Calculated properties

formula	symmetry	case	theory	remark	result
Er3CuSnS7	P63	Mg on Er's site	r2SCAN with HSE06 band edges	further charges may be stable	ZPL energy for electron capture by the 0 charge state 1.83 eV; relaxation energy E_rel (electron capture, initial charge 0) 0.38 eV; average phonon energy for electron capture in charge state 0 25 meV; Huang–Rhys factor S (lower bound, electron capture, q = 0) 15.0; classical electron capture barrier ΔE_b (initial charge 0) 1.41 eV; emission maximum assuming radiative electron capture by a center of charge 0 1.45 eV
La2TiO5	Pnma	Al on Ti's site	r2SCAN with HSE06 band edges	-	ZPL energy for electron capture by the 0 charge state 4.04 eV; relaxation energy E_rel (electron capture, initial charge 0) 1.47 eV; average phonon energy for electron capture in charge state 0 55 meV; Huang–Rhys factor S (lower bound, electron capture, q = 0) 26.7; emission maximum assuming radiative electron capture by a center of charge 0 2.57 eV
AgVO3·H2O	Pnma	Sr at the Ag position	r2SCAN+rVV10 with HSE06 band edges	-	E_ZPL (hole capture, initial charge 0) 2.25 eV; relaxation energy for hole capture in charge state 0 0.49 eV; mean phonon energy E_ph for capture of a hole by the 0 charge state 109 meV; classical hole capture barrier (q = 0) 1.56 eV; PL peak position for radiative hole capture by the 0 charge state 1.76 eV; 300 K emission peak width (FWHM) for capture of a VBM hole by the 0 charge state 0.55 eV
C4H2Cl2N4O2	C2/c	C vacancy, site 8f at 0.11 0.43 0.12	r2SCAN+rVV10 with HSE06 band edges	-	ZPL energy for electron capture by the +1 charge state 2.74 eV; relaxation energy E_rel (electron capture, initial charge +1) 0.54 eV; average phonon energy for electron capture in charge state +1 148 meV; classical electron capture barrier ΔE_b (initial charge +1) 2.25 eV; emission maximum assuming radiative electron capture by a center of charge +1 2.20 eV; emission FWHM at room temperature for electron capture in charge state +1 0.67 eV
cubic BAs	-	As on the B site	r2SCAN with HSE06 band edges	further charges may be stable	ZPL energy for electron capture by the +2 charge state 1.09 eV; relaxation energy E_rel (electron capture, initial charge +2) 0.10 eV; average phonon energy for electron capture in charge state +2 45 meV; Huang–Rhys factor S (lower bound, electron capture, q = +2) 2.2; classical electron capture barrier ΔE_b (initial charge +2) 2.47 eV; emission maximum assuming radiative electron capture by a center of charge +2 0.99 eV
BaY2Si2O7F2	P-1	Zr at the Y position, crystallographic site 2i, (x, y, z) = (0.17, 0.2, 0.62)	r2SCAN with HSE06 band edges	-	E_ZPL (hole capture, initial charge 0) 5.12 eV; relaxation energy for hole capture in charge state 0 1.23 eV; mean phonon energy E_ph for capture of a hole by the 0 charge state 73 meV; Huang–Rhys factor (lower bound) for hole capture in the 0 charge state 16.7; classical hole capture barrier (q = 0) 3.10 eV; PL peak position for radiative hole capture by the 0 charge state 3.89 eV
BaAl(BO3)F2	P-62c	B vacancy	r2SCAN with HSE06 band edges	-	ZPL energy for electron capture by the -1 charge state 4.18 eV; relaxation energy E_rel (electron capture, initial charge -1) 4.26 eV; average phonon energy for electron capture in charge state -1 82 meV; classical electron capture barrier ΔE_b (initial charge -1) 0.00 eV
Mg3Si6P8	P4332	Si monovacancy	r2SCAN with HSE06 band edges	further charges may be stable	E_ZPL (hole capture, initial charge -2) 1.81 eV; relaxation energy for hole capture in charge state -2 0.40 eV; PL peak position for radiative hole capture by the -2 charge state 1.40 eV; 300 K emission peak width (FWHM) for capture of a VBM hole by the -2 charge state 0.36 eV
4H-SiC	P63mc	Co at the Si position, 2b site (1/3, 2/3, 0.25)	HSE06	-	E_ZPL (hole capture, initial charge -2) 1.80 eV; relaxation energy for hole capture in charge state -2 0.33 eV; mean phonon energy E_ph for capture of a hole by the -2 charge state 84 meV; Huang–Rhys factor (lower bound) for hole capture in the -2 charge state 3.9; classical hole capture barrier (q = -2) 1.66 eV; PL peak position for radiative hole capture by the -2 charge state 1.47 eV
MgZnS2	P-4m2	Mn on Mg's site	r2SCAN with HSE06 band edges	-	ZPL energy for electron capture by the +1 charge state 3.26 eV; relaxation energy E_rel (electron capture, initial charge +1) 0.40 eV; average phonon energy for electron capture in charge state +1 35 meV; emission maximum assuming radiative electron capture by a center of charge +1 2.85 eV
LiGaSi2O6	C2/c	Si on the Ga site	r2SCAN with HSE06 band edges	further charges may be stable; The perfect crystal gains by a distortion that a defect or a carrier set off in another calculation, so it is probably unstable at 0 K, and these numbers are for the undistorted form	E_ZPL (hole capture, initial charge 0) 5.38 eV; relaxation energy for hole capture in charge state 0 1.90 eV; mean phonon energy E_ph for capture of a hole by the 0 charge state 66 meV; Huang–Rhys factor (lower bound) for hole capture in the 0 charge state 28.7; classical hole capture barrier (q = 0) 1.59 eV; PL peak position for radiative hole capture by the 0 charge state 3.48 eV
2H-WSe2	P63/mmc	Rh on W's site	r2SCAN+rVV10 with HSE06 band edges	-	E_ZPL (hole capture, initial charge -1) 0.77 eV; relaxation energy for hole capture in charge state -1 0.13 eV; mean phonon energy E_ph for capture of a hole by the -1 charge state 16 meV; classical hole capture barrier (q = -1) 0.78 eV; PL peak position for radiative hole capture by the -1 charge state 0.64 eV; 300 K emission peak width (FWHM) for capture of a VBM hole by the -1 charge state 0.20 eV
sulvanite Cu3VS4	-	Mg at the Cu position	r2SCAN with HSE06 band edges	-	E_ZPL (hole capture, initial charge 0) 1.05 eV; relaxation energy for hole capture in charge state 0 0.07 eV; PL peak position for radiative hole capture by the 0 charge state 0.98 eV; 300 K emission peak width (FWHM) for capture of a VBM hole by the 0 charge state 0.14 eV
Ca2TiSnSi2O10	P-1	P at the Si position	r2SCAN with HSE06 band edges	further charges may be stable	E_ZPL (hole capture, initial charge 0) 3.83 eV; relaxation energy for hole capture in charge state 0 1.01 eV; mean phonon energy E_ph for capture of a hole by the 0 charge state 85 meV; Huang–Rhys factor (lower bound) for hole capture in the 0 charge state 11.9; classical hole capture barrier (q = 0) 1.97 eV; PL peak position for radiative hole capture by the 0 charge state 2.82 eV
Ba2Si5N8	Pmn21	N monovacancy, on the 2a site, fractional coordinates 0, 0.8, 0.84	r2SCAN with HSE06 band edges	-	E_ZPL (hole capture, initial charge 0) 3.09 eV; relaxation energy for hole capture in charge state 0 0.85 eV; mean phonon energy E_ph for capture of a hole by the 0 charge state 70 meV; Huang–Rhys factor (lower bound) for hole capture in the 0 charge state 12.1; classical hole capture barrier (q = 0) 1.48 eV; PL peak position for radiative hole capture by the 0 charge state 2.24 eV
K3Cd2SbO6	C2/m	Cd vacancy	r2SCAN with HSE06 band edges	-	ZPL energy for electron capture by the -1 charge state 1.81 eV; relaxation energy E_rel (electron capture, initial charge -1) 0.96 eV; average phonon energy for electron capture in charge state -1 47 meV; Huang–Rhys factor S (lower bound, electron capture, q = -1) 20.4; classical electron capture barrier ΔE_b (initial charge -1) 0.19 eV; emission maximum assuming radiative electron capture by a center of charge -1 0.84 eV
AgCd2GaS4	I-42m	Ni at the Ga position	r2SCAN with HSE06 band edges	further charges may be stable	E_ZPL (hole capture, initial charge -1) 1.13 eV; relaxation energy for hole capture in charge state -1 0.24 eV; mean phonon energy E_ph for capture of a hole by the -1 charge state 26 meV; Huang–Rhys factor (lower bound) for hole capture in the -1 charge state 9.5; classical hole capture barrier (q = -1) 0.81 eV; PL peak position for radiative hole capture by the -1 charge state 0.89 eV
BaMo4O8(PO4)2	I-42m	O monovacancy, crystallographic site 8i, (x, y, z) = (0.13, 0.13, 0.59)	r2SCAN with HSE06 band edges	-	ZPL energy for electron capture by the +1 charge state 2.04 eV; relaxation energy E_rel (electron capture, initial charge +1) 0.90 eV; average phonon energy for electron capture in charge state +1 71 meV; Huang–Rhys factor S (lower bound, electron capture, q = +1) 12.6; classical electron capture barrier ΔE_b (initial charge +1) 0.36 eV; emission maximum assuming radiative electron capture by a center of charge +1 1.13 eV
diamond (C)	-	substitutional Bi dopant	r2SCAN with HSE06 band edges	-	E_ZPL (hole capture, initial charge 0) 4.39 eV; relaxation energy for hole capture in charge state 0 0.21 eV; mean phonon energy E_ph for capture of a hole by the 0 charge state 135 meV; PL peak position for radiative hole capture by the 0 charge state 4.18 eV
MgZnSe2	Pmn21	Se on Zn's site	r2SCAN+rVV10 with HSE06 band edges	-	E_ZPL (hole capture, initial charge -1) 1.89 eV; relaxation energy for hole capture in charge state -1 0.94 eV; mean phonon energy E_ph for capture of a hole by the -1 charge state 15 meV; Huang–Rhys factor (lower bound) for hole capture in the -1 charge state 63.9; classical hole capture barrier (q = -1) 0.24 eV; PL peak position for radiative hole capture by the -1 charge state 0.95 eV
BaAl2O(BO3)2	R32	Ni at the Al position	r2SCAN with HSE06 band edges	-	ZPL energy for electron capture by the 0 charge state 3.36 eV; relaxation energy E_rel (electron capture, initial charge 0) 1.40 eV; average phonon energy for electron capture in charge state 0 85 meV; classical electron capture barrier ΔE_b (initial charge 0) 0.69 eV; emission maximum assuming radiative electron capture by a center of charge 0 1.96 eV; emission FWHM at room temperature for electron capture in charge state 0 0.84 eV
β-KBiS2	-	K on the Bi site	r2SCAN+rVV10 with HSE06 band edges	further charges may be stable	ZPL energy for electron capture by the -1 charge state 1.91 eV
CaMgSe2	R-3m	native Mg interstitial	r2SCAN with HSE06 band edges	further charges may be stable	E_ZPL (hole capture, initial charge +1) 2.53 eV; relaxation energy for hole capture in charge state +1 1.15 eV; mean phonon energy E_ph for capture of a hole by the +1 charge state 22 meV; Huang–Rhys factor (lower bound) for hole capture in the +1 charge state 51.8; classical hole capture barrier (q = +1) 0.41 eV; PL peak position for radiative hole capture by the +1 charge state 1.38 eV
CdGa4Sb4Se	R3m	Sb vacancy, site 3a at 0 0 0.95	r2SCAN+rVV10 with HSE06 band edges	further charges may be stable	ZPL energy for electron capture by the 0 charge state 0.61 eV; relaxation energy E_rel (electron capture, initial charge 0) 0.22 eV; average phonon energy for electron capture in charge state 0 17 meV; Huang–Rhys factor S (lower bound, electron capture, q = 0) 12.6; classical electron capture barrier ΔE_b (initial charge 0) 0.18 eV; emission maximum assuming radiative electron capture by a center of charge 0 0.40 eV